First-principles data

Calculations on monoclinic C5H4MgN2O5 (P21) with r²SCAN+rVV10 yield a n(C 2p) per atom summed over filled states of 2.3, a mean energy of the filled carbon 2p states measured from the valence band edge of -5.53 eV, a n(O 2p) per atom summed over filled states of 4.9, a mean energy of the filled oxygen 2p states measured from the valence band edge of -3.33 eV, a n(N 2p) per atom summed over filled states of 3.7 and a mean energy of the filled nitrogen 2p states measured from the valence band edge of -4.79 eV.
With r2SCAN, we obtain for orthorhombic BaSrYSbO6 (P222) a n(Sb 5p) per atom summed over filled states of 1.1, a mean energy of the filled antimony 5p states measured from the valence band edge of -4.02 eV, a n(O 2p) per atom summed over filled states of 5.1 and a mean energy of the filled oxygen 2p states measured from the valence band edge of -1.69 eV.